DFT results

Crystal, Symmetry, Method, Result
Sr2ZrSnO6, P4mm, SevenNet-0 (machine-learned potential), unit cell volume 144.1 Å³; number of formula units Z 1
KCaAu10, "Pmmm, No. 47", r²SCAN, cell volume (Z = 1) 252.2 Å³
CsCl-type CuZr, -, PBEsol, conventional cell volume 33.58 Å³; number of formula units Z 1; volume per atom 16.79 Å³
Ga3AlN2P2, "R3m, No. 160", r²SCAN+rVV10, volume of the conventional unit cell (hexagonal axes) 370.9 Å³; number of atoms in the cell 24